First-principles data

Calculations on Ti6Bi2N [#164] with DFT (r2SCAN) yield a magnitude of the Bi quadrupole coupling constant of 42.9 MHz, a highest Bi NQR frequency of 7.15 MHz, an electric field gradient Vzz at N of -0.64 ×10²¹ V/m², a quadrupole asymmetry parameter for nitrogen of 0.09, a magnitude of the N quadrupole coupling constant of 0.318 MHz and a highest N NQR frequency of 0.246 MHz. With r2SCAN+rVV10, we obtain for (S8)3(AsBr3) [R3m] a magnitude of the Br quadrupole coupling constant of 412 MHz and a highest Br NQR frequency of 206 MHz. Calculations on KLiSeCl6 [#149] with r2SCAN+rVV10 yield a magnitude of the Cl quadrupole coupling constant of 43.0 MHz and a highest Cl NQR frequency of 21.5 MHz. Calculations on Sc3ZrRu2 [#123] with DFT (r2SCAN) yield a magnitude of the Ru quadrupole coupling constant of 30.3 MHz and a highest Ru NQR frequency of 9.08 MHz. Calculations on Cu2NiGeTe4 [I-42m] with r2SCAN+rVV10 yield a magnitude of the Ni quadrupole coupling constant of 1.89 MHz, a highest Ni NQR frequency of 0.943 MHz, an electric field gradient Vzz at Ge of 0.24 ×10²¹ V/m², a quadrupole asymmetry parameter for germanium of 0.00, a magnitude of the Ge quadrupole coupling constant of 1.12 MHz and a highest Ge NQR frequency of 0.187 MHz. With DFT (r2SCAN), we obtain for Hf2Co2Pt [#127] a magnitude of the Co quadrupole coupling constant of 38.7 MHz and a highest Co NQR frequency of 8.30 MHz. With r2SCAN+rVV10, we obtain for RbNa2NbBr8 [#2] a magnitude of the Na quadrupole coupling constant of 2.96 MHz, a highest Na NQR frequency of 1.56 MHz, an electric field gradient Vzz at Nb of -5.06 ×10²¹ V/m², a quadrupole asymmetry parameter for niobium of 0.90, a magnitude of the Nb quadrupole coupling constant of 39.1 MHz and a highest Nb NQR frequency of 6.07 MHz. Calculations on Mg2ZnMnO4 [#121] with r2SCAN+U yield a magnitude of the Zn quadrupole coupling constant of 3.56 MHz, a highest Zn NQR frequency of 1.07 MHz, an electric field gradient Vzz at Mn of 0.009 ×10²¹ V/m², a quadrupole asymmetry parameter for manganese of 0.34, a magnitude of the Mn quadrupole coupling constant of 0.075 MHz and a highest Mn NQR frequency of 0.022 MHz. With r2SCAN+rVV10, we obtain for KCuHfTeSe2 [P21/m] a magnitude of the Cu quadrupole coupling constant of 9.49 MHz, a highest Cu NQR frequency of 4.74 MHz, an electric field gradient Vzz at Hf of -8.10 ×10²¹ V/m², a quadrupole asymmetry parameter for hafnium of 0.64, a magnitude of the Hf quadrupole coupling constant of 660 MHz and a highest Hf NQR frequency of 135 MHz. Calculations on Sr2Ni9Ge [#65] with DFT (r2SCAN) yield a magnitude of the Ge quadrupole coupling constant of 29.1 MHz and a highest Ge NQR frequency of 4.84 MHz. With DFT (r2SCAN), we obtain for CaIr2GaSi [#129] a magnitude of the Ga quadrupole coupling constant of 8.42 MHz, a highest Ga NQR frequency of 4.21 MHz, an electric field gradient Vzz at Si of -2.36 ×10²¹ V/m² and a quadrupole asymmetry parameter for silicon of 0.00. With DFT (r2SCAN), we obtain for Zn2(AsO4)(OH) [#2] a magnitude of the As quadrupole coupling constant of 19.6 MHz and a highest As NQR frequency of 10.5 MHz. Calculations on Na2Be2Si3O9 [#62] with DFT (r2SCAN) yield a magnitude of the Be quadrupole coupling constant of 0.425 MHz and a highest Be NQR frequency of 0.233 MHz. Calculations on Ca3Cu4Al4 [I-43m] with DFT (r2SCAN) yield a magnitude of the Cu quadrupole coupling constant of 13.2 MHz, a highest Cu NQR frequency of 6.61 MHz, an electric field gradient Vzz at Al of -0.28 ×10²¹ V/m², a quadrupole asymmetry parameter for aluminum of 0.00, a magnitude of the Al quadrupole coupling constant of 0.979 MHz and a highest Al NQR frequency of 0.294 MHz. With DFT (r2SCAN), we obtain for TbPd2Ge [#62] a magnitude of the Ge quadrupole coupling constant of 24.7 MHz and a highest Ge NQR frequency of 3.93 MHz. With r2SCAN+rVV10, we obtain for SbICl8 [#76] a magnitude of the I quadrupole coupling constant of 2901 MHz and a highest I NQR frequency of 869 MHz. Calculations on Rb2LiTaSe4 [Fddd] with r2SCAN+rVV10 yield a magnitude of the Li quadrupole coupling constant of 0.043 MHz, a highest Li NQR frequency of 0.022 MHz, an electric field gradient Vzz at Ta of -6.99 ×10²¹ V/m², a quadrupole asymmetry parameter for tantalum of 0.25, a magnitude of the Ta quadrupole coupling constant of 536 MHz and a highest Ta NQR frequency of 114 MHz. With DFT (r2SCAN), we obtain for LiZnRhF6 [P42nm] a magnitude of the Zn quadrupole coupling constant of 5.32 MHz, a highest Zn NQR frequency of 1.58 MHz, an electric field gradient Vzz at Rh of 3.32 ×10²¹ V/m² and a quadrupole asymmetry parameter for rhodium of 0.20. Calculations on Ca2MnRh4Ge3 [P-4m2] with DFT (r2SCAN) yield a magnitude of the Mn quadrupole coupling constant of 11.7 MHz and a highest Mn NQR frequency of 3.52 MHz. Calculations on Ba3Zn2Ga2 [#12] with DFT (r2SCAN) yield a magnitude of the Ga quadrupole coupling constant of 16.6 MHz and a highest Ga NQR frequency of 8.79 MHz. With DFT (r2SCAN), we obtain for Sr2Co3RuGe4 [P-4m2] a magnitude of the Ru quadrupole coupling constant of 35.5 MHz and a highest Ru NQR frequency of 10.6 MHz. With DFT (r2SCAN), we obtain for La6InBi [#123] a magnitude of the Bi quadrupole coupling constant of 24.6 MHz and a highest Bi NQR frequency of 4.10 MHz. Calculations on K2Ag2ZrSe4 [C222] with r2SCAN+rVV10 yield a magnitude of the Zr quadrupole coupling constant of 1.67 MHz, a highest Zr NQR frequency of 0.455 MHz, an electric field gradient Vzz at Se of 11.4 ×10²¹ V/m² and a quadrupole asymmetry parameter for selenium of 0.71. With r2SCAN+U, we obtain for BaNd2NiO5 [#71] a magnitude of the Ni quadrupole coupling constant of 47.2 MHz and a highest Ni NQR frequency of 23.6 MHz. Calculations on Ti8Nb6Al [#148] with DFT (r2SCAN) yield a magnitude of the Al quadrupole coupling constant of 2.76 MHz and a highest Al NQR frequency of 0.828 MHz. With DFT (r2SCAN), we obtain for Hf2MoCo3 [P63/mmc] a magnitude of the Mo quadrupole coupling constant of 1.81 MHz, a highest Mo NQR frequency of 0.537 MHz, an electric field gradient Vzz at Co of 3.27 ×10²¹ V/m², a quadrupole asymmetry parameter for cobalt of 0.25, a magnitude of the Co quadrupole coupling constant of 33.2 MHz and a highest Co NQR frequency of 7.06 MHz. With r2SCAN+rVV10, we obtain for Sr2In3Bi2 [#12] a magnitude of the Bi quadrupole coupling constant of 352 MHz and a highest Bi NQR frequency of 55.4 MHz. With r2SCAN+U, we obtain for NiVO4 [#74] a magnitude of the V quadrupole coupling constant of 4.70 MHz and a highest V NQR frequency of 1.01 MHz. Calculations on Ti2GeC MAX phase [#194] with DFT (r2SCAN) yield a magnitude of the Ge quadrupole coupling constant of 102 MHz, a highest Ge NQR frequency of 17.0 MHz, an electric field gradient Vzz at C of 0.15 ×10²¹ V/m² and a quadrupole asymmetry parameter for carbon of 0.00. With DFT (r2SCAN), we obtain for Li3GdSb2 [P-3m1] a magnitude of the Sb quadrupole coupling constant of 13.4 MHz and a highest Sb NQR frequency of 4.03 MHz. Calculations on RuOF3 [#19] with DFT (r2SCAN) yield a magnitude of the O quadrupole coupling constant of 4.77 MHz and a highest O NQR frequency of 1.29 MHz. With r2SCAN+U, we obtain for BaCu2Si2O7 [#62] a magnitude of the Cu quadrupole coupling constant of 47.1 MHz, a highest Cu NQR frequency of 24.0 MHz, an electric field gradient Vzz at Si of 2.92 ×10²¹ V/m² and a quadrupole asymmetry parameter for silicon of 0.60.